DFT results

When La2InGe (space group P4/mmm) is calculated with PET-MAD-S 1.6 (machine-learned potential), the unit cell volume is 112.3 Å³ and the number of atoms in the cell is 4.
When Ag$_{3}$PdAu$_{2}$Sn$_{8}$ (space group #6) is calculated with PBEsol, the unit cell volume (14 atoms) is 321.4 Å³ and the volume per atom is 22.96 Å³.
We ran r2SCAN-L on BaInO$_{3}$ (space group #221) and found that its unit cell volume is 75.99 Å³ and its number of formula units Z is 1.
When BeSiF6 (space group R-3) is calculated with r²SCAN, the unit cell volume (hexagonal axes, Z = 3) is 219.8 Å³.
When FeB-type HfSi (space group #62) is calculated with PBEsol, the unit cell volume (8 atoms) is 134.2 Å³ and the volume per atom is 16.78 Å³.
We ran r2SCAN+rVV10 on WOI$_{2}$ (space group #131) and found that its unit cell volume (8 atoms) is 208.1 Å³.
When Li$_{2}$Mg$_{4}$GaAg (space group #123) is calculated with PET-MAD-S 1.6 (machine-learned potential), the unit cell volume (8 atoms) is 144.0 Å³.
When Zn$_{6}$SnO$_{8}$ (space group #225) is calculated with LDA, the unit cell volume is 614.4 Å³ and the number of atoms in the cell is 60.